First-principles data

According to r2SCAN, BaMnFeOSe2 in P2_1/m has a unit-cell volume of 279.5 Å³ and a number of formula units Z of 2.

At the r2SCAN level, Cs2TaOBr5 in I4mm shows a cell volume of 628.3 Å³ and a number of formula units Z of 2.

At the r2SCAN+rVV10 level, C13H13IO4S in P-1 shows a conventional cell volume of 677.1 Å³ and a number of formula units Z of 2.

According to r2SCAN, Y2AsTe2S in P-3m1 has a unit-cell volume of 153.6 Å³, a number of formula units Z of 1 and a volume per atom of 25.59 Å³.